Simulation summary

We ran r²SCAN on Fe3Ni6Rh (space group P21/m) and found that its states at the Fermi level per eV per atom of its element (Fe 3d) is 0.65, its states at the Fermi level per eV per atom of its element (Ni 3d) is 0.53 and its states at the Fermi level per eV per atom of its element (Rh 4d) is 0.65.
We ran r²SCAN+U on NiO4Pt (space group Cmmm, No. 65) and found that its states at the Fermi level per eV per atom of its element (Ni 3d) is 0.053, its states at the Fermi level per eV per atom of its element (Pt 5d) is 0.052 and its states at the Fermi level per eV per atom of its element (O 2p) is 0.051.
When Ge4NiPt3Y2 (space group P-4m2, No. 115) is calculated with r²SCAN, the states at the Fermi level per eV per atom of its element (Y 4d) is 0.78, the states at the Fermi level per eV per atom of its element (Ni 3d) is 1.03, the states at the Fermi level per eV per atom of its element (Pt 5d) is 0.35, the states at the Fermi level per eV per atom of its element (Ge 4s) is 0.081 and the states at the Fermi level per eV per atom of its element (Ge 4p) is 0.39.
We ran r²SCAN on InLi2Rh (space group F-43m, No. 216) and found that its states at the Fermi level per eV per atom of its element (Rh 4d) is 0.49, its states at the Fermi level per eV per atom of its element (In 5s) is 0.058 and its states at the Fermi level per eV per atom of its element (In 5p) is 0.55.